Computed values

We ran r2SCAN+rVV10 on P-3m1 Ti2O(0001) on P-3m1 HfS2(0001) (remark: this method failed a lab check: work of separation) and found that its ideal work of separation (W_sep) is 2.65 J/m^2.